[r2SCAN] Ca8Ga2Al [Immm]: Bader partial charge averaged over Ca sites = 1.16 e, Bader partial charge averaged over Ga sites = -3.09 e, Bader partial charge averaged over Al sites = -3.08 e
[r2SCAN] Y2Ni3P4 [P-4m2]: Bader partial charge averaged over Y sites = 1.76 e, Bader partial charge averaged over Ni sites = -0.09 e, Bader partial charge averaged over P sites = -0.81 e
[r2SCAN] VNiGe [Pnma]: Bader partial charge averaged over V sites = 1.08 e, Bader partial charge averaged over Ni sites = -0.43 e, Bader partial charge averaged over Ge sites = -0.64 e
[r2SCAN] Sr7Ag2Au2 [Imm2]: Bader partial charge averaged over Sr sites = 1.17 e, Bader partial charge averaged over Ag sites = -1.85 e, Bader partial charge averaged over Au sites = -2.24 e
[r2SCAN+rVV10] CsRb2BiCl6 [P21/c]: Bader partial charge averaged over Cs sites = 0.87 e, Bader partial charge averaged over Rb sites = 0.87 e, Bader partial charge averaged over Bi sites = 1.77 e, Bader partial charge averaged over Cl sites = -0.73 e
[r2SCAN] ordered Zr0.5Ti0.5Ta0.5Nb0.5 [F-43m]: Bader partial charge averaged over Zr sites = 0.77 e, Bader partial charge averaged over Ti sites = 0.77 e, Bader partial charge averaged over Ta sites = -0.94 e, Bader partial charge averaged over Nb sites = -0.60 e
[r2SCAN+rVV10] Ba4Pt2Cl [R-3m]: Bader partial charge averaged over Ba sites = 1.07 e, Bader partial charge averaged over Pt sites = -1.69 e, Bader partial charge averaged over Cl sites = -0.89 e
[r2SCAN] Zr2TiAg2 [Cmmm]: Bader partial charge averaged over Zr sites = 0.28 e, Bader partial charge averaged over Ti sites = 0.43 e, Bader partial charge averaged over Ag sites = -0.50 e
[r2SCAN] Rh2PdIn4 [I4/mmm]: Bader partial charge averaged over Rh sites = -0.77 e, Bader partial charge averaged over Pd sites = -0.67 e, Bader partial charge averaged over In sites = 0.55 e
[r2SCAN] Ba3(BO3)As [P63/mmc]: Bader partial charge averaged over Ba sites = 1.46 e, Bader partial charge averaged over B sites = 2.39 e, Bader partial charge averaged over As sites = -1.96 e, Bader partial charge averaged over O sites = -1.61 e
[r2SCAN] Sc2Ru5GeB2 [P4/mbm]: Bader partial charge averaged over Sc sites = 1.59 e, Bader partial charge averaged over Ru sites = -0.51 e, Bader partial charge averaged over Ge sites = 0.05 e, Bader partial charge averaged over B sites = -0.34 e
[r2SCAN+rVV10] ceric molybdate [P-3m1]: Bader partial charge averaged over Ce sites = 2.55 e, Bader partial charge averaged over Mo sites = 2.74 e, Bader partial charge averaged over O sites = -1.00 e
[r2SCAN] TiMnPt14 [P4/mmm]: Bader partial charge averaged over Ti sites = 1.71 e, Bader partial charge averaged over Mn sites = 1.13 e, Bader partial charge averaged over Pt sites = -0.20 e
[r2SCAN+U] FeP2TeO8 [P-1]: Bader partial charge averaged over Fe sites = 1.54 e, Bader partial charge averaged over P sites = 3.87 e, Bader partial charge averaged over Te sites = 2.57 e, Bader partial charge averaged over O sites = -1.48 e
[r2SCAN+rVV10] Au(HF2)F4 [C2]: Bader partial charge averaged over Au sites = 2.20 e, Bader partial charge averaged over H sites = 0.75 e, Bader partial charge averaged over F sites = -0.49 e
[r2SCAN] Rh5Al2As [Pbam]: Bader partial charge averaged over Rh sites = -0.85 e, Bader partial charge averaged over Al sites = 2.03 e, Bader partial charge averaged over As sites = 0.20 e
[r2SCAN] BaMg2Ru2O7 [I4/mmm]: Bader partial charge averaged over Ba sites = 1.60 e, Bader partial charge averaged over Mg sites = 1.75 e, Bader partial charge averaged over Ru sites = 1.81 e, Bader partial charge averaged over O sites = -1.25 e
[r2SCAN] HfRuGa [P-62m]: Bader partial charge averaged over Hf sites = 1.59 e, Bader partial charge averaged over Ru sites = -1.46 e, Bader partial charge averaged over Ga sites = -0.12 e
[r2SCAN+rVV10] Sr5P3 [P63/mcm]: Bader partial charge averaged over Sr sites = 1.32 e, Bader partial charge averaged over P sites = -2.07 e
[r2SCAN] YMnSiN [P4/nmm]: Bader partial charge averaged over Y sites = 1.94 e, Bader partial charge averaged over Mn sites = 0.13 e, Bader partial charge averaged over Si sites = 0.11 e, Bader partial charge averaged over N sites = -2.18 e
[r2SCAN] TmNi3Ga2 [P6/mmm]: Bader partial charge averaged over Tm sites = 1.63 e, Bader partial charge averaged over Ni sites = -0.55 e, Bader partial charge averaged over Ga sites = 0.01 e
[r2SCAN] VMo2S4 [C2/c]: Bader partial charge averaged over V sites = 1.33 e, Bader partial charge averaged over Mo sites = 1.22 e, Bader partial charge averaged over S sites = -0.94 e
[r2SCAN+rVV10] BaLaCuS3 [Pnma]: Bader partial charge averaged over Ba sites = 1.48 e, Bader partial charge averaged over La sites = 1.88 e, Bader partial charge averaged over Cu sites = 0.41 e, Bader partial charge averaged over S sites = -1.25 e
[r2SCAN+rVV10] C16H13NO7Zn [P-1]: Bader partial charge averaged over N sites = -1.29 e, Bader partial charge averaged over H sites = 0.26 e, Bader partial charge averaged over Zn sites = 1.40 e, Bader partial charge averaged over C sites = 0.33 e, Bader partial charge averaged over O sites = -1.26 e
[r2SCAN+rVV10] RbCrSnS4 [Pm]: Bader partial charge averaged over Rb sites = 0.84 e, Bader partial charge averaged over Cr sites = 1.43 e, Bader partial charge averaged over Sn sites = 1.71 e, Bader partial charge averaged over S sites = -0.99 e
[r2SCAN] YPt2 [Fd-3m]: Bader partial charge averaged over Y sites = 1.76 e, Bader partial charge averaged over Pt sites = -0.88 e
[r2SCAN] Y2Zn5Si [Cmcm]: Bader partial charge averaged over Y sites = 1.67 e, Bader partial charge averaged over Zn sites = -0.42 e, Bader partial charge averaged over Si sites = -1.23 e
[r2SCAN] CaIr2O6 [P-31m]: Bader partial charge averaged over Ca sites = 1.67 e, Bader partial charge averaged over Ir sites = 2.04 e, Bader partial charge averaged over O sites = -0.96 e
[r2SCAN] BaRu2Ga3 [Cmcm]: Bader partial charge averaged over Ba sites = 1.18 e, Bader partial charge averaged over Ru sites = -0.69 e, Bader partial charge averaged over Ga sites = 0.06 e
[r2SCAN] CuMnSe2 [P-4m2]: Bader partial charge averaged over Cu sites = 0.50 e, Bader partial charge averaged over Mn sites = 1.13 e, Bader partial charge averaged over Se sites = -0.81 e
[r2SCAN] Pd2PtCu5 [I4/mmm]: Bader partial charge averaged over Pd sites = -0.27 e, Bader partial charge averaged over Pt sites = -0.61 e, Bader partial charge averaged over Cu sites = 0.23 e
[r2SCAN+rVV10] RbLaHgSe3 [Cmcm]: Bader partial charge averaged over Rb sites = 0.82 e, Bader partial charge averaged over La sites = 1.85 e, Bader partial charge averaged over Hg sites = 0.22 e, Bader partial charge averaged over Se sites = -0.96 e